{"formula": "Zr5Ga2Si", "sg": "I4/mcm", "xc": "DFT-r2SCAN", "magnon band width [meV]": 616}
{"formula": "Ti₂VRh", "sg": "P4/mmm", "xc": "DFT-r2SCAN", "magnon band width [meV]": 398}